{"formula": "calcium tantalum nitride CaTa11N12", "sg": "R32", "case": "(10-10) face", "xc": "DFT (r2SCAN)", "WF [eV]": 4.20}
{"formula": "D024 TiPd3", "sg": "P63/mmc", "case": "(10-11) surface, ending in half a plane of Pd over TiPd3", "xc": "DFT (r2SCAN)", "WF [eV]": 4.50}
{"formula": "intermetallic ScRh4In3 (101)", "sg": "I4/mmm", "case": "terminated by half a layer of In, with Rh, In, Rh and Sc beneath", "xc": "DFT (r2SCAN)", "WF [eV]": 4.41}
{"formula": "TiTaTc2", "sg": "Fm-3m", "case": "(110) surface", "xc": "DFT (r2SCAN)", "WF [eV]": 4.55}
{"formula": "magnesium zirconium nitride MgZr3N4", "sg": "I4/mmm", "case": "(001) face, Zr2N2-terminated, with MgZrN2 beneath", "xc": "DFT (r2SCAN)", "WF [eV]": 2.05}
{"formula": "intermetallic Tm6CoBi2 (11-20)", "sg": "P-62m", "case": "Tm-terminated, with 2 Tm beneath", "xc": "r²SCAN+rVV10", "WF [eV]": 3.17}
{"formula": "lanthanum rhodium silicide LaRhSi2", "sg": "Cmcm", "case": "(001) face, LaRhSi2-terminated, with LaRhSi2 beneath", "xc": "DFT (r2SCAN)", "WF [eV]": 3.71}
{"formula": "intermetallic Y2PdCuAl4 (100)", "sg": "Amm2", "case": "terminated by half a layer of Al, with Al and YPd beneath", "xc": "DFT (r2SCAN)", "WF [eV]": 4.09}
{"formula": "calcium tantalum nitride CaTaN2", "sg": "R-3m", "case": "(10-14) face", "xc": "DFT (r2SCAN)", "WF [eV]": 1.86}
{"formula": "Nb2RhAl3", "sg": "P63/mmc", "case": "(0001) surface, ending in Nb over Rh", "xc": "DFT (r2SCAN)", "WF [eV]": 3.87}
{"formula": "hafnium aluminum silicide Hf2AlSi2", "sg": "Immm", "case": "(011) face, terminated by half a layer of Al, with HfSi beneath", "xc": "DFT (r2SCAN)", "WF [eV]": 4.17}
{"formula": "intermetallic MgIr4 (110)", "sg": "I4/m", "case": "t_film = 4.3 Å", "xc": "r²SCAN+rVV10", "WF [eV]": 4.80}
{"formula": "intermetallic BaPt2Au3 (10-10)", "sg": "P6/mmm", "xc": "DFT (r2SCAN)", "WF [eV]": 3.04}
{"formula": "Bi4Sb3Te (100)", "sg": "Pm", "case": "terminated by 0.5 Te (out of SbTe), with 2 Bi beneath", "xc": "r²SCAN+rVV10", "WF [eV]": 4.33}
{"formula": "HfTi3N4", "sg": "Cmmm", "case": "(110) surface, ending in half a plane of Ti over 2 N", "xc": "DFT (r2SCAN)", "WF [eV]": 3.70}
{"formula": "titanium selenide Ti11Se4", "sg": "C2/m", "case": "(001) face, terminated by half a layer of Se, with Ti beneath", "xc": "DFT (r2SCAN)", "WF [eV]": 4.05}
{"formula": "intermetallic LuAgSn", "case": "(10-10) film, ca. 8 Å thick, outermost silver exchanged for copper", "xc": "DFT (r2SCAN)", "WF [eV]": 4.55}
{"formula": "tantalum chromium germanide TaCrGe", "sg": "P-62m", "case": "(10-10) face, t_film = 11.6 Å", "xc": "DFT-PBEsol", "WF [eV]": 4.54}
{"formula": "thallium iron selenide TlFeSe2", "sg": "C2/m", "case": "(100) face, t_film = 5.1 Å", "xc": "DFT (r2SCAN)", "remark": "doubtful", "WF [eV]": 4.19}
{"formula": "intermetallic FeNi2 (110)", "sg": "I4/mmm", "case": "t_film = 7.0 Å", "xc": "WC", "WF [eV]": 4.50}
{"formula": "ZnInGeAs3", "sg": "Cm", "case": "(001) surface, ending in half a plane of Zn over As", "xc": "r²SCAN+rVV10", "WF [eV]": 4.06}
{"formula": "titanium niobium germanide Ti4NbGe3", "sg": "I4/mcm", "case": "(101) face, t_film = 11.3 Å", "xc": "HISS", "WF [eV]": 3.81}
{"formula": "MnGa2O4 (manganese gallium oxide)", "sg": "C2/m", "case": "(110) face, t_film = 11.5 Å", "xc": "DFT-PBEsol", "remark": "not the ground state", "WF [eV]": 4.12}
{"formula": "thallium barium oxide Tl2Ba3O6", "sg": "I4/mmm", "case": "(101) face", "xc": "DFT (r2SCAN)", "WF [eV]": 4.16}
{"formula": "lanthanum aluminum selenide La2Al2Se", "case": "(11-20) film, ~9 Å thick, indexed on the ordered crystal's axes", "xc": "DFT-PBEsol", "WF [eV]": 3.50}
{"formula": "VFe4AlSi2", "sg": "R-3m", "case": "(0001) surface, ending in half a plane of Fe over Al", "xc": "DFT (r2SCAN)", "WF [eV]": 4.53}
{"formula": "yttrium iron boride YFe2B2", "sg": "I4/mmm", "case": "(001) face, terminated by half a layer of Y, with B beneath", "xc": "DFT (r2SCAN)", "WF [eV]": 2.49}
{"formula": "TiNi2Rh", "sg": "P4/mmm", "case": "(101) surface", "xc": "DFT (r2SCAN)", "WF [eV]": 4.11}
{"formula": "NiAs-type rhodium monotelluride (10-11)", "case": "terminated by half a layer of Rh, with Te beneath", "xc": "DFT (r2SCAN)", "WF [eV]": 4.66}
{"formula": "ruthenium rhodium germanide Ru2RhGe3", "sg": "P2_12_12_1", "case": "(201) face", "xc": "DFT (r2SCAN)", "WF [eV]": 4.84}
{"formula": "intermetallic Sc3HfPd4 (11-20)", "sg": "R-3m", "case": "t_film = 4.6 Å", "xc": "hybrid DFT (HSE06)", "WF [eV]": 3.46}
{"formula": "intermetallic MnRuCoSn (110)", "sg": "F-43m", "case": "t_film = 4.3 Å", "xc": "PBEsol+SOC", "WF [eV]": 4.53}